Calculated properties

compound & space group & method & result \\
\hline
TiZrS2Se2 & C2/m & r²SCAN+D3(BJ) & unit cell volume 271.0 Å³; number of formula units Z 2 \\
VTeSe$_{4}$ & #12 & rVV10 & conventional cell volume 304.9 Å³; number of formula units Z 2; volume per atom 25.41 Å³ \\
Mo2Pd10CuAg3 & Amm2 & EAM (force field) & unit cell volume 493.9 Å³; number of formula units Z 2; volume per atom 15.43 Å³ \\
CaAs2O6 & P-31m & DFT-r2SCAN & cell volume 103.4 Å³; number of formula units Z 1; volume per atom 11.49 Å³ \\
defect chalcopyrite HgAl$_{2}$Te$_{4}$ & - & r²SCAN+rVV10 & cell volume 449.8 Å³; number of formula units Z 2 \\
KPrS$_{2}$ & #166 & HSEsol & volume of the conventional unit cell (hexagonal axes) 330.6 Å³; number of formula units Z 3 \\
HfPtSSe$_{3}$ & #6 & HSE06+D3(BJ) & unit cell volume (Z = 1) 125.7 Å³ \\
W3SeS & Cmcm & r²SCAN+rVV10 & volume of the conventional unit cell (Z = 4) 347.4 Å³; volume per atom 17.37 Å³ \\